Computed values

According to r2SCAN+U, Ti2V2O7 (space group P1) has a mean-field ordering temperature of 614 K, a Curie–Weiss temperature of 614 K and a bandwidth of spin-wave excitations of 317 meV.
At the r2SCAN level, tetragonal ScTi₄Pt₅ (space group No. 123) shows a mean-field ordering temperature of 356 K and a Curie–Weiss temperature of 282 K.